Calculations on tetragonal LiSbZr (P4/nmm, no. 129) with r2SCAN meta-GGA yield a net magnetic moment μ of 0.00 μB/atom.

Calculations on orthorhombic C4O7Zr2 (Cmmm, no. 65) with r²SCAN+rVV10 yield a ΔH_f of -1.93 eV/atom.

Calculations on rhombohedral AlO6Sn2Ta (R3, no. 146) (temperature: 300, carriers: holes, doping: 19) with AMSET in r²SCAN with spin-orbit coupling yield an AMSET hole drift mobility at T = 300 K of 54 cm²/Vs and a thermoelectric power from AMSET for 10¹⁹ holes/cm³ at 300 K of 202 μV K⁻¹.

With DFT (PBEsol), we obtain for B2 iron rhodium (Pm-3m, no. 221) a net magnetic moment μ of 2.10 μB/atom. Measurements on it find a saturation moment per atom of 1.85 μB (CsCl-type, polycrystal, 52.0 at.% Rh; high-temperature ferromagnetic phase, extrapolated to 0 K, magnetization).

With HSE06@PBE, we obtain for vacancy-ordered double perovskite rubidium hexabromopalladate (Fm-3m, no. 225) a theoretical bandgap energy of 1.40 eV.

Calculations on trigonal GaGeHSr (P3m1, no. 156) (+1% biaxial strain in the (0001) plane) with MS2 yield a volume of 19.4 Å³ per atom.

With HSE06 hybrid DFT, we obtain for tetragonal Br4Cs2F2Hf (I4/mmm, no. 139) a theoretical bandgap energy of 4.53 eV.

With DFT (PBE), we obtain for rock-salt ScS (Fm-3m) a bulk elastic modulus of 101 GPa.